Calculated properties

With DFT-r2SCAN, we obtain for cubic MoSI (F-43m, No. 216) a calculated smallest direct band-gap energy Eg,dir of 1.21 eV and a calculated Eg^SOC of 1.06 eV. With DFT-HSE06, we obtain for tetragonal CaAu2O4 (I4_1/a, No. 88) a calculated smallest direct band-gap energy Eg,dir of 3.35 eV, a calculated Eg^SOC of 3.18 eV and a calculated lowest direct energy gap with spin–orbit effects of 3.18 eV. With DFT-HSE06, we obtain for C10H9Cl4N3Pt (P21/m) a calculated smallest direct band-gap energy Eg,dir of 2.30 eV, a calculated Eg^SOC of 2.24 eV and a calculated lowest direct energy gap with spin–orbit effects of 2.37 eV. With DFT-HSE06, we obtain for C10H13NO6 (P1) a calculated smallest direct band-gap energy Eg,dir of 5.50 eV and a calculated Eg^SOC of 5.41 eV. Calculations on rhombohedral Fr2AgAlF6 (R-3m, No. 166) with HSEsol yield a calculated smallest direct band-gap energy Eg,dir of 5.17 eV, a crystal density of 6.59 g/cm^3 and an E_hull (compound itself excluded from the hull) of -28 meV/atom. Calculations on orthorhombic SrY2Se4 (Pnma, No. 62) with DFT-HSE06 yield a calculated smallest direct band-gap energy Eg,dir of 2.21 eV and a calculated Eg^SOC of 2.15 eV. Calculations on monoclinic K2HoErTe4 (P2/m, No. 10) with r²SCAN+rVV10 (remark: 4f levels left out) yield a calculated smallest direct band-gap energy Eg,dir of 1.57 eV, a calculated Eg^SOC of 1.26 eV and a calculated lowest direct energy gap with spin–orbit effects of 1.26 eV. Calculations on orthorhombic Co2Br3Cl (Pmm2, No. 25) with DFT-HSE06 yield a calculated smallest direct band-gap energy Eg,dir of 3.82 eV. With DFT-HSE06, we obtain for monoclinic RbInSb (C2/m, No. 12) a calculated smallest direct band-gap energy Eg,dir of 0.70 eV, a calculated Eg^SOC of 0.40 eV and a calculated lowest direct energy gap with spin–orbit effects of 0.63 eV. With HSE06+D3, we obtain for rhombohedral CaHfGe2Se6 (R3, No. 146) a calculated smallest direct band-gap energy Eg,dir of 2.06 eV, a calculated Eg^SOC of 2.01 eV, a crystal density of 5.59 g/cm^3 and an E_hull (compound itself excluded from the hull) of 49 meV/atom. Calculations on cubic PbW2O8 (P2_13, No. 198) with DFT-HSE06 yield a calculated smallest direct band-gap energy Eg,dir of 4.07 eV. Calculations on triclinic MgNi2AsO6 (P1, No. 1) with DFT-HSE06 yield a calculated smallest direct band-gap energy Eg,dir of 2.24 eV. With r²SCAN+rVV10, we obtain for rhombohedral Cs2KNp3S8 (R3m, No. 160) a calculated smallest direct band-gap energy Eg,dir of 0.64 eV and a calculated Eg^SOC of 0.52 eV. With DFT-HSE06, we obtain for Na2GaF5 (Cmcm) a calculated smallest direct band-gap energy Eg,dir of 8.08 eV and a calculated Eg^SOC of 8.08 eV. Calculations on Rb3Cu3P2 (R-3m) with DFT-HSE06 yield a calculated smallest direct band-gap energy Eg,dir of 2.12 eV and a calculated Eg^SOC of 2.12 eV. With DFT-r2SCAN, we obtain for ThCr2Si2-type TlCo2Se2 a calculated smallest direct band-gap energy Eg,dir of 0.18 eV and a calculated Eg^SOC of 0.00 eV. With GW (G0W0@r²SCAN), we obtain for monoclinic NaBaBO3 (C2/m, No. 12) a calculated smallest direct band-gap energy Eg,dir of 6.68 eV, a renormalisation factor Z at the valence-band maximum of 0.79, a renormalisation factor Z at the conduction-band minimum of 0.86, a calculated Eg^SOC of 6.68 eV and a calculated lowest direct energy gap with spin–orbit effects of 6.68 eV. Calculations on orthorhombic La4FeSb2Se10 (Pbcm, No. 57) (at the r2SCAN+rVV10 geometry) with r²SCANh yield a calculated smallest direct band-gap energy Eg,dir of 1.37 eV. Calculations on MgBeTe2 (Pna21) with DFT-HSE06 yield a calculated smallest direct band-gap energy Eg,dir of 3.26 eV. With DFT-HSE06, we obtain for monoclinic Na2CeMnCl8 (P2/m, No. 10) a calculated smallest direct band-gap energy Eg,dir of 1.53 eV. Calculations on orthorhombic Sm2GeB2O8 (Pbcn, No. 60) with DFT-HSE06 (remark: 4f levels left out) yield a calculated smallest direct band-gap energy Eg,dir of 6.66 eV. With DFT-PBEsol, we obtain for monoclinic InGaTe3 (Cc, No. 9) a calculated smallest direct band-gap energy Eg,dir of 0.63 eV. Calculations on monoclinic PbMnCl5 (C2/c, No. 15) with r²SCAN+U+rVV10 yield a calculated smallest direct band-gap energy Eg,dir of 1.29 eV and a calculated Eg^SOC of 1.13 eV. Calculations on monoclinic Mn(NH3)2I2 (C2/m, No. 12) with r²SCAN+U+rVV10 yield a calculated smallest direct band-gap energy Eg,dir of 3.77 eV and a calculated Eg^SOC of 3.59 eV.